r2SCAN meta-GGA gives Mg2AuBi in P4/mmm a states at the Fermi level of 0.31 per eV per atom.
r2SCAN meta-GGA gives BaAu2GaSn in #119 a quadrupole coupling size (Ga) of 13.6 MHz, a highest NQR line (Ga) of 6.80 MHz, a field gradient Vzz (Sn) of -11.3 ×10²¹ V/m² and a field gradient's asymmetry (Sn) of 0.00.